* W$_3$NbTi$_2$N$_6$ [R3, no. 146]: PET-OMat-S (machine-learned potential) formation energy -0.82 eV per atom
* AlMn$_2$MoTi$_2$C$_4$ [P$\bar{6}$m2, no. 187]: r²SCAN volume 10.7 Å³ per atom